{"compound": "Hf1 Mn2 Se4", "space_group": "P2/c", "method": "r²SCAN+rVV10", "mean atomic volume [Å³/atom]": 22}
{"compound": "ordered Hg0.5Cd0.25Zn0.25S", "space_group": "P222_1", "method": "DFT (r2SCAN)", "compression modulus [GPa]": 62}